DFT results

## SrPtNi4 [P-6m2]
SevenNet-l3i5 (machine-learned potential) results
volume of the conventional unit cell (6 atoms): 94.51 Å³